We ran r²SCAN+U on Sr6Mn5O15 (R32) (300 K) and found that its 50% quantile of the κL-weighted phonon frequency distribution is 59 cm⁻¹ and its 90% quantile of the κL-weighted phonon frequency distribution is 300 cm⁻¹.

When Ti3CoAl3Ge2 (P-62m) is calculated with r2SCAN, the magnetic moment is 0.2 Bohr magnetons per atom.

We ran r2SCAN on Ga3BP4 (R3m) and found that its conduction-band effective mass is 0.24 m₀.

When Ca on Zr's site next to Ta on Zr's site in monoclinic ZrO2 (P21/c) is calculated with r2SCAN (remark: the host may rearrange around Ca_Zr–Ta_Zr(+1)), the transition level ε(+/−) measured from the VBM is 0.33 eV.

We ran r²SCAN with HSE06 band edges on Si on Zn's site in Cu2ZnSiS4 (Pmn21) and found that its emission bandwidth at 300 K for electron capture by a center of charge +1 is 0.41 eV.

We ran PBEsol on YZnPO (P4/nmm) (remark: without LO-TO splitting) and found that its highest Γ-point phonon frequency is 524 cm⁻¹.

We ran r²SCAN+U on BiMnO(PO4) (P-1) and found that its B0 is 68 GPa.

We ran HSE06+BSE on InTlF6 (R-3) and found that its Eb (lowest direct exciton) is 1.075 eV and its 589 nm refractive index with excitonic contributions included is 1.691.

We ran r²SCAN+U on Sr5Mn3O12F (P6_3/m) and found that its rms vibrational amplitude of fluorine in the c direction at 298 K is 0.208 angstrom and its u_rms,⊥c(F, 298 K) is 0.106 angstrom.

We ran r2SCAN on a (1 1 0)-oriented surface of TlBrCl (Fmm2) and found that its surface formation energy is 0.1 J m⁻².

We ran r²SCAN + spin-orbit coupling on C3H8N2O6Zn (P2_12_12_1) and found that its VB spin splitting is 1 meV and its CB spin splitting is 0.00 meV.

When MnCr2GeSe6 (R3) is calculated with r2SCAN, the magnetic moment is 0.0 Bohr magnetons per atom.

We ran HSE06 on Sc3PtZn3Si2 (P-62m) (remark: doubtful: it includes the strain energy of another functional's geometry) and found that its ΔEf is -0.8 eV per atom.

We ran r²SCAN+rVV10 with HSE06 band edges on Fm-3m Xe(110) on a P6_3/mmc SrIn2P2(0001) substrate and found that its valence band offset of Xe with respect to SrIn2P2 is -3.93 eV and its conduction band offset of Xe with respect to SrIn2P2 is 2.04 eV.

We ran r²SCAN+rVV10 on a-As0.42S0.58 (remark: a learned potential made the glass) and found that its density ρ is 3.158 g/cc, its Young's modulus is 14.873 GPa, its mean number of nearest neighbours is 2.410, its bond length averaged over all bonds is 2.293 angstrom and its formation energy is -0.066 eV per atom.

When SnRuSe (Pmn2_1) (temperature: 300) is calculated with Boltzmann equation in PET-MAD, on a structure that the potential relaxed and DFT didn't, the wave-like tunneling fraction of κL at 300 K from the Boltzmann transport equation with a machine learning potential is 0.72 %, the proportion of heat-carrying phonon scattering due to 4-phonon interactions at 300 K (Peierls-Boltzmann equation, machine-learning force field) is 6.1 %, the thermal-conductivity-weighted median phonon mean free path at 300 K from the BTE with a machine-learning interatomic potential is 46.9 nm, the BTE-calculated a-axis lattice thermal conductivity κL at T = 300 K using a machine learning potential (MLP) is 11.86 W/mK, the lattice thermal conductivity along the b axis at 300 K from the Boltzmann transport equation with a machine-learning potential is 12.10 W/mK and the κph ∥ c (300 K, BTE, ML potential) is 11.00 W/mK.

When Li4Ni3Mn3Nb2O16 (P1) is calculated with r²SCAN+U, the density ρ is 4.63 g/cc and the energy relative to the most stable decomposition products is 45 meV/atom.

We ran HSE06 on HgCd3SnTe6 (Cc) and found that its magnetic moment is 0.0 Bohr magnetons per atom.

We ran SG4 on BiSbSe3 (C2/m) (remark: without LO-TO splitting) and found that its highest Γ-point phonon frequency is 188 cm⁻¹.

We ran r2SCAN on Nb3TiN3 (Immm) and found that its ΔEf is -1.3 eV per atom.

When Zr3CdC (Cmcm) is calculated with PBEsol, the ΔEf is -0.5 eV per atom.

We ran r²SCAN+U on WO(AsO4) (C2/c) and found that its unsigned on-site spin magnetic moment (W, w/ SOC) is 0.41 μ_B.

When HfAsTe (Immm) is calculated with r²SCAN with spin-orbit coupling, the E_inv (r2SCAN, negative for inverted bands) is -1.64 eV.

We ran r²SCAN+rVV10 on Rb2LaPaSe4 (P2/m) and found that its resistivity × MFP, worst axis is 660 ×10⁻¹⁶ Ω m².

We ran HSE06 on Tl3Cu2PaS6 (C2/m) and found that its calculated min. direct gap is 0.58 eV, its calculated electronic band gap Eg with SOC included is 0.46 eV and its calculated smallest same-k valence-to-conduction gap with SOC is 0.59 eV.

When a-AlHfOxNy (Al:Hf = 57:43, O:N = 95:5) is calculated with r²SCAN+rVV10 (remark: a learned potential made the glass; this method failed its lab check; its conductivities tend to be low), the Allen-Feldman thermal conductivity at 300 K is 0.896 W/mK and the thermal diffusivity at 300 K is 0.356 mm²/s.

We ran r2SCAN on LaMg2Zn3 (P6/mmm) and found that its B0 is 57 GPa.

We ran r²SCAN+rVV10 with dielectric-dependent hybrid r²SCAN band edges on P-4m2 AlInP2(100) [zincblende (110)] on a F-43m CdS(110) substrate (remark: not checked against measurements) and found that its valence band offset of AlInP2 with respect to CdS is 1.03 eV and its conduction band offset of AlInP2 with respect to CdS is 0.80 eV.

When Zn2MnO3 (Cmc2_1) is calculated with HSE06+D3, the calculated min. direct gap is 1.99 eV and the density ρ is 5.35 g/cc.

When the (0001) surface of Mo2O3 (R-3c) (on: cation, u: Mo 1.5) is calculated with r²SCAN+U with 1.5 eV on Mo, the cation-site CO adsorption energy is -0.79 eV, the cation-site H2O adsorption energy is -0.85 eV and the adsorption energy difference (CO minus H2O) at a metal or metalloid cation site is 0.06 eV.

When Cd2Be2SeTe3 (P3m1) is calculated with r2SCAN, the conduction-band effective mass is 0.18 m₀.

We ran r2SCAN on Cu2CdSiTeS3 (Pmn2_1) and found that its calculated VBM–CBM gap is 0.9 eV.